[Eliashberg theory (on r2SCAN's linear response, with PBEsol's spin-orbit correction)] tetragonal Ti4NbTe4 in I4/m, spin-orbit: if heavy: Tc from the isotropic Eliashberg equations using r2SCAN with any SOC correction applied = 0.4 K, Tc (anisotropic Eliashberg, r2SCAN, any SOC correction included) = 0.5 K, EPC constant λ (r2SCAN, SOC-corrected where applicable) = 0.43, logarithmic average phonon frequency ω_log in r2SCAN, including any spin-orbit correction = 15.6 meV, linear specific heat coefficient γel (r2SCAN, incl. any SOC correction) = 20.89 mJ/(mol K²), r2SCAN London penetration depth λL in the clean limit, including any SOC correction = 113 nm
[Eliashberg theory (on r2SCAN's linear response, with PBEsol's spin-orbit correction)] V3W5 in R-3m, spin-orbit: if heavy: Tc from the isotropic Eliashberg equations using r2SCAN with any SOC correction applied = 0.0 K, Tc (anisotropic Eliashberg, r2SCAN, any SOC correction included) = 0.0 K, λe-ph = 0.21, ωln = 21.0 meV, linear specific heat coefficient γel (r2SCAN, incl. any SOC correction) = 11.26 mJ/(mol K²), λ⟨ω²⟩ (r2SCAN, with any SOC correction) = 139 meV²